{"compound": "Ti6Se7S2", "space_group": "No. 148", "method": "r²SCAN", "volume of the unit cell (hexagonal axes) [Å³]": 929.2, "number of atoms in the cell": 45, "volume per atom [Å³]": 20.65}
{"compound": "In3Mg5Tm", "space_group": "No. 38", "method": "r²SCAN", "volume of the unit cell [Å³]": 420.1, "number of atoms in the cell": 18, "volume per atom [Å³]": 23.34}
{"compound": "NbMo2Al9", "space_group": "Fmmm", "method": "r²SCAN", "volume of the unit cell [Å³]": 728.7, "number of formula units Z": 4}
{"compound": "GaIrY2", "space_group": "No. 11", "method": "r²SCAN", "volume of the unit cell [Å³]": 180.2, "number of formula units Z": 2, "volume per atom [Å³]": 22.53}
{"compound": "delta-Y2S3", "space_group": "No. 11", "method": "GGA-PBE", "volume of the unit cell [Å³]": 720.0, "number of atoms in the cell": 30}
{"compound": "delta′-LiAl3", "space_group": "Pm-3m", "method": "vdW-DF3-opt2", "volume of the unit cell [Å³]": 64.68, "number of atoms in the cell": 4}
{"compound": "CuIr2Sc3", "space_group": "No. 10", "method": "SevenNet-0 (machine-learned potential)", "volume of the unit cell (6 atoms) [Å³]": 103.2}
{"compound": "Nb2SC MAX phase", "method": "GGA-PBEsol", "volume of the unit cell [Å³]": 106.9, "number of formula units Z": 2, "volume per atom [Å³]": 13.36}
{"compound": "cubic BP", "method": "HSE", "volume of the unit cell [Å³]": 92.64, "number of formula units Z": 4}
{"compound": "TiFeLaCaO6", "space_group": "No. 216", "method": "r²SCAN", "volume of the unit cell [Å³]": 471.7, "number of atoms in the cell": 40}
{"compound": "Co12Ni9Te4", "space_group": "Cmcm", "method": "r²SCAN", "volume of the unit cell (Z = 4) [Å³]": 1434, "volume per atom [Å³]": 14.34}
{"compound": "Sn2InLa2", "space_group": "No. 71", "method": "r²SCAN", "volume of the unit cell [Å³]": 305.6, "number of formula units Z": 2}
{"compound": "BaB2C6", "space_group": "No. 191", "method": "r²SCAN", "volume of the unit cell [Å³]": 121.5, "number of formula units Z": 1}
{"compound": "Rb7Mn8F23", "space_group": "Amm2", "method": "PBE0", "volume of the unit cell [Å³]": 1224, "number of formula units Z": 2}
{"compound": "Bi2S2Te", "space_group": "No. 8", "method": "MACE-MPA-0+D3(BJ) (machine-learned potential)", "volume of the unit cell [Å³]": 282.7, "number of formula units Z": 2}
{"compound": "Co2La2O3Te2", "space_group": "No. 139", "method": "r²SCAN", "volume of the unit cell [Å³]": 343.4, "number of atoms in the cell": 18}
{"compound": "TaAg2KSe4", "space_group": "No. 40", "method": "r2SCAN+rVV10", "volume of the unit cell [Å³]": 932.5, "number of atoms in the cell": 32}
{"compound": "Sn5Ge10Pb", "space_group": "No. 156", "method": "r²SCAN", "volume of the unit cell [Å³]": 443.1, "number of atoms in the cell": 16, "volume per atom [Å³]": 27.70}
{"compound": "Pt3Co", "space_group": "No. 166", "method": "GGA-PBEsol", "volume of the unit cell (hexagonal axes, Z = 3) [Å³]": 169.4, "volume per atom [Å³]": 14.12}
{"compound": "InAl(BO3)2", "space_group": "R-3", "method": "r²SCAN", "volume of the unit cell (hexagonal axes) [Å³]": 273.9, "number of formula units Z": 3}
{"compound": "CsO3Cl", "space_group": "No. 160", "method": "HSE", "volume of the unit cell (hexagonal axes) [Å³]": 309.4, "number of formula units Z": 3}
{"compound": "Li2KSbS4", "space_group": "No. 121", "method": "GGA-PBEsol", "volume of the unit cell (Z = 2) [Å³]": 372.3}
{"compound": "Li2MnV(PO4)2", "space_group": "P21/m", "method": "r2SCAN+U", "volume of the unit cell (Z = 2) [Å³]": 297.1}
{"compound": "Ag8O3S", "space_group": "No. 111", "method": "MACE-MPA-0 (machine-learned potential)", "remark": "doubtful: it relaxed to a cell whose proportions differ from the given one's by over 8%", "volume of the unit cell (Z = 1) [Å³]": 247.6}
{"compound": "Nb2MnO6", "space_group": "No. 60", "method": "PBE0", "volume of the unit cell (36 atoms) [Å³]": 423.4, "volume per atom [Å³]": 11.76}
{"compound": "TiTa2", "space_group": "No. 194", "method": "EAM (force field)", "volume of the unit cell (6 atoms) [Å³]": 105.8}
{"compound": "Sc2S2Se", "space_group": "R-3m", "method": "rev-vdW-DF2", "volume of the unit cell (hexagonal axes) [Å³]": 333.3, "number of atoms in the cell": 15, "volume per atom [Å³]": 22.22}
{"compound": "Li2Ba2PAs", "space_group": "P-6m2", "method": "LDA", "volume of the unit cell [Å³]": 149.6, "number of atoms in the cell": 6, "volume per atom [Å³]": 24.94}
{"compound": "CuLa2As3O", "space_group": "No. 62", "method": "r²SCAN", "volume of the unit cell [Å³]": 596.7, "number of atoms in the cell": 28}
{"compound": "Fe2Mg2Ge2N", "space_group": "No. 12", "method": "GGA-PBEsol", "volume of the unit cell [Å³]": 197.0, "number of formula units Z": 2}
{"compound": "GaAl5NP3As2", "space_group": "No. 6", "method": "r²SCAN", "volume of the unit cell [Å³]": 230.9, "number of formula units Z": 1}
{"compound": "RhLiSe2", "space_group": "No. 166", "method": "GGA-PBEsol", "volume of the unit cell (hexagonal axes, 12 atoms) [Å³]": 216.1}